Calculated properties

Cu2 Se2 Si1 Te2 Zn1 in Fmm2, No. 42; HSE06+SOC; relaxation-time-normalized electrical conductivity of the undoped crystal parallel to the a axis at 600 K 0.0013 ×10¹⁸ per Ω m s; relaxation-time-normalized electrical conductivity of the undoped crystal parallel to the a axis at 900 K 0.045 ×10¹⁸ per Ω m s; undoped electrical conductivity over relaxation time along the b axis at 600 K 0.00044 ×10¹⁸ per Ω m s; undoped electrical conductivity over relaxation time along the b axis at 900 K 0.015 ×10¹⁸ per Ω m s; intrinsic σ/τ along c at 600 K 0.00057 ×10¹⁸ per Ω m s; intrinsic σ/τ along c at 900 K 0.019 ×10¹⁸ per Ω m s